Calculated properties

r2SCAN+rVV10 with HSE06 band edges run on 2H-SnS2, sulfur antisite on the tin site (remark: further charges may be stable) finished: (+/0) thermodynamic transition level above the valence band edge = 0.34 eV, (+/0) thermodynamic transition level below the conduction band edge = 1.98 eV